Calculated properties

Q: What does r2SCAN give for CoMn2Fe3O8 [R-3m]?
A: The unit cell volume (hexagonal axes, 42 atoms) is 441.8 Å³ and the volume per atom is 10.52 Å³.

Q: What does r2SCAN give for tetragonal nickel palladium silver nitride Ni2PdAgN [No. 123]?
A: The volume of the conventional unit cell is 60.55 Å³, the number of formula units Z is 1 and the volume per atom is 12.11 Å³.

Task: estimate the PET-OMAD-S (machine-learned potential) result for trigonal tantalum tungsten nitride TaWN [No. 156].
Answer: unit cell volume (3 atoms) 37.70 Å³

Q: What does r2SCAN give for tetragonal Ni-Pt-Cu compound Ni3Pt4Cu [No. 123] (remark: doubtful)?
A: The unit cell volume (Z = 1) is 105.7 Å³.

Q: What does rev-vdW-DF2 give for orthorhombic titanium vanadium molybdenum selenide Ti2VMoSe8 [No. 25]?
A: The unit cell volume (12 atoms) is 251.8 Å³ and the volume per atom is 20.98 Å³.

Q: What does PBE give for hexagonal Au-Cu-Sn compound AuCuSn2 [No. 187]?
A: The volume of the unit cell (8 atoms) is 172.1 Å³ and the volume per atom is 21.51 Å³.

Task: estimate the r2SCAN result for diamond cubic silicon [No. 227].
Answer: unit cell volume (8 atoms) 161.0 Å³

Task: estimate the PBEsol result for tetragonal Ga2AlNP2 [No. 119].
Answer: volume of the conventional unit cell 203.4 Å³, number of atoms in the cell 12 and volume per atom 16.95 Å³

Task: estimate the PBEsol result for cubic Ru-Pt-Mn compound RuPtMn2 [No. 216] (remark: not the ground state; doubtful).
Answer: unit cell volume 214.4 Å³ and number of atoms in the cell 16

Q: What does PBEsol give for tetragonal Zn-Ti-Ta compound ZnTiTa [No. 129]?
A: The conventional cell volume (Z = 2) is 96.56 Å³.

Task: estimate the HSE06+D3 result for Zr3TiF8 [R3m].
Answer: cell volume (hexagonal axes, 36 atoms) 481.0 Å³

Task: estimate the PBEsol result for K2PdC2 [P-3m1].
Answer: conventional cell volume 117.3 Å³, number of formula units Z 1 and volume per atom 23.47 Å³

Task: estimate the r2SCAN result for cubic titanium aluminum germanide Ti3AlGe [No. 221].
Answer: conventional cell volume (5 atoms) 100.6 Å³

Task: estimate the PBEsol result for tetragonal Pt-Ni compound PtNi3 [No. 139].
Answer: volume of the unit cell (Z = 4) 186.7 Å³ and volume per atom 11.67 Å³

Q: What does r2SCAN give for NbNi12Ge3 [P4/mmm]?
A: The volume of the conventional unit cell is 180.6 Å³, the number of formula units Z is 1 and the volume per atom is 11.29 Å³.

Task: estimate the r2SCAN result for monoclinic rubidium bismuth fluoride Rb2BiF7 [No. 15].
Answer: cell volume 663.6 Å³, number of formula units Z 4 and volume per atom 16.59 Å³